Simulation summary

ZnCdSe2 [Cmmm]
functional: HSE06 hybrid DFT
average distance from Zn to its 4 nearest neighbors: 2.487 Å

Mg3ZnSe3Te [#8]
functional: HSE06 hybrid DFT
average distance from Zn to its 4 nearest neighbors: 2.549 Å
average distance from Mg to its 4 nearest neighbors: 2.627 Å